Computed values

| Compound | Space group | System | Theory | Harmonic heat capacity at 298 K by a learned potential [J/(mol K)] |
|---|---|---|---|---|
| Ti₂(CN₂)N₂ | Immm | - | PET-MAD, harmonic, at constant volume, on a structure that the potential relaxed and DFT didn't | 116.2 |
| GeSb₂O₅ | Cmc2₁ | - | a learned potential, harmonic, at constant volume, without any electrons' part, on a structure that the potential relaxed and DFT didn't | 152.8 |
| BaLaNbO₅ | P1̄ | - | PET-MAD, harmonic, at constant volume, on a structure that the potential relaxed and DFT didn't | 164.8 |
| CuGaAl₂O₅ | P2₁/m | - | PET-MAD, harmonic, at constant volume, on a structure that the potential relaxed and DFT didn't | 156.6 |
| Zr₂Zn₂Sn | Cmmm | - | PET-MAD, harmonic, at constant volume, on a structure that the potential relaxed and DFT didn't | 119.0 |
| CaZn12 | I4/mmm | - | a learned potential, harmonic, at constant volume, without any electrons' part, on a structure that the potential relaxed and DFT didn't | 312 |
| W₅Mn₂B₆ | Amm2 | - | a learned potential, harmonic, at constant volume, without any electrons' part, on a structure that the potential relaxed and DFT didn't | 244 |
| La4RhH12 | Im-3m | - | a learned potential, harmonic, at constant volume, without any electrons' part, on a structure that the potential relaxed and DFT didn't | 218 |
| SrSnNbN₃ | Pbcn | - | PET-MAD, harmonic, at constant volume, on a structure that the potential relaxed and DFT didn't | 120.6 |
| Zr₂₇Ti₂₆C₅₄As | P1̄ | element: As | a learned potential, harmonic, at constant volume, without any electrons' part, on a structure that the potential relaxed and DFT didn't | 1933 |
| Sc₅As₄Se | I4/m | - | a learned potential, harmonic, at constant volume, without any electrons' part, on a structure that the potential relaxed and DFT didn't | 232 |
| (N₂O)(PF₅)₇ | P3m1 | - | a learned potential, harmonic, at constant volume, without any electrons' part, on a structure that the potential relaxed and DFT didn't | 756 |